Q: What does GGA-PBE give for Sc3Fe2Si3 in Cmcm?
A: The unit-cell volume (Z = 4) is 504.3 Å³ and the volume per atom is 15.76 Å³.

Q: What does r²SCAN give for rhombohedral Sr2PdCu6Si in R-3m?
A: The unit-cell volume (hexagonal axes, Z = 3) is 557.1 Å³.

Task: estimate the PET-MAD-S 1.6+D3(BJ) (machine-learned potential) result for orthorhombic Ag2In4BiSbSe4 in C222.
Answer: unit-cell volume 724.1 Å³ and number of formula units Z 2

Q: What does r²SCAN give for Cd2Al3GaS8 in C2?
A: The unit-cell volume is 636.7 Å³ and the number of atoms in the cell is 28.

Q: What does rev-vdW-DF2 give for orthorhombic TaMo2WSe8 in Pmm2?
A: The unit-cell volume is 250.0 Å³, the number of atoms in the cell is 12 and the volume per atom is 20.83 Å³.

Q: What does revPBE+D3 give for tetragonal RhSn2 in I4/mcm?
A: The unit-cell volume is 230.4 Å³, the number of atoms in the cell is 12 and the volume per atom is 19.20 Å³.

Q: What does r²SCAN give for rhombohedral SnGe5Pb2 in R3m?
A: The unit-cell volume (hexagonal axes) is 699.6 Å³, the number of formula units Z is 3 and the volume per atom is 29.15 Å³.

Q: What does rigid-ion Morse (force field) give for Sr6ZrO8 in Fm-3m?
A: The unit-cell volume is 1063 Å³ and the number of formula units Z is 4.